Q: What does PBE give for LiTaO3 in P4/mbm?
A: The unit cell volume is 116.1 Å³, the number of atoms in the cell is 10 and the volume per atom is 11.61 Å³.

Q: What does r2SCAN give for Ti3Co20B6 in Fm-3m?
A: The unit cell volume is 1144 Å³ and the number of atoms in the cell is 116.

Task: estimate the PBEsol result for LaNiPtSi₂ in I4mm.
Answer: unit-cell volume (10 atoms) 170.4 Å³ and volume per atom 17.04 Å³

Task: estimate the PET-OMAD-S (machine-learned potential) result for F₃RbTa in Pm3̄m.
Answer: cell volume V (5 atoms) 77.78 Å³